First-principles data

[r2SCAN] ordered Hf0.25Zr0.75VN (space group I4mm, no. 107): cell volume V = 303.8 Å³, number of atoms in the cell = 24
[PBEsol] ordered AlP0.6As0.4 (space group C2, no. 5): unit cell volume = 428.1 Å³, number of atoms in the cell = 20, volume per atom = 21.40 Å³
[PET-OMat-S (machine-learned potential)] AgCuNiSn (space group F-43m, no. 216): volume of the unit cell (16 atoms) = 244.8 Å³
[SCAN] MgPb2SnS4 (space group P2/m, no. 10): cell volume V = 189.1 Å³, number of atoms in the cell = 8
[PBEsol+D3(BJ)] Al2Se3 (space group R3, no. 146): unit cell volume (hexagonal axes) = 697.6 Å³, number of atoms in the cell = 30
[r2SCAN] BaB4O6F2 (space group P21/c, no. 14): volume of the conventional unit cell (Z = 4) = 584.0 Å³
[PBEsol] Hf3GeO8 (space group Pmmm, no. 47): conventional cell volume (12 atoms) = 141.7 Å³
[PET-OMat-S (machine-learned potential)] MgWRh2 (space group P4/mmm, no. 123): volume of the unit cell = 60.36 Å³, number of formula units Z = 1